Computed values

r2SCAN+rVV10 run on TiO (space group P-62m) finished: net magnetic moment = 0.00 μB per formula unit
HSEsol run on Li2Ti3Pd2AuIn3 (space group P3m1) finished: net magnetic moment = 0.00 μB per formula unit
DFT (r2SCAN) run on RbLaMg7As6 (space group R3) finished: net magnetic moment = 0.00 μB per formula unit
r2SCAN+rVV10 run on Ta2As (space group P63/mmc) finished: net magnetic moment = 0.00 μB per formula unit
DFT (r2SCAN) run on Ca2GdO3 (space group P-3m1) (remark: not the ground state) finished: net magnetic moment = 7.21 μB per formula unit
DFT (r2SCAN) run on FePtSb4 (space group P2/m) finished: net magnetic moment = 0.00 μB per formula unit
DFT (r2SCAN) run on rock-salt PtC finished: net magnetic moment = 0.00 μB per formula unit
hybrid DFT (HSE06) run on LaCoO3 (space group Pm) finished: net magnetic moment = 1.0 μB per formula unit
r2SCAN+rVV10 run on LiReO4 (space group P2/c) finished: net magnetic moment = 0.00 μB per formula unit
DFT (LDA) run on MnV2RuO6 (space group R3) (remark: another spin order may be lower) finished: net magnetic moment = 7.06 μB per formula unit
r2SCAN+U+rVV10 run on RbTiCl3 (space group Pm-3m) (remark: the magnetic order is undecided) finished: net magnetic moment = 0.00 μB per formula unit
DFT (r2SCAN) run on LaCoN (space group P42/mmc) finished: net magnetic moment = 0.00 μB per formula unit